Computed values

Within r2SCAN, the (0 0 1) surface plane of CuMg2(PO4)2 in P-1 (O-terminated, with O and Mg beneath) is found to have a surface energy σ of 0.5 J/m². Ta2Ga5 in P4/mbm was studied in r2SCAN, where its V_zz(Ta) equals -27.4 ×10²¹ V/m², its Ta-site field-gradient asymmetry parameter equals 0.41, its Ta quadrupolar coupling magnitude equals 2097 MHz and its max. NQR freq. (Ta) equals 442 MHz.